DFT results

Formula; Symmetry; System; Functional; Electronic heat capacity coefficient γ [mJ/(mol K²)]
LuScTi4Co6; No. 139; -; PBEsol+DMFT; 53.33
AgTaWMo; No. 6; -; PBEsol+DMFT; 8.020
WTi2IrO8; No. 35; uniaxial strain ∥ [001]: +0.75%; PBEsol+DMFT; 7.49
VCo; No. 221; ε = +3% along [111], all other strain components zero; PBEsol+DMFT; 27.70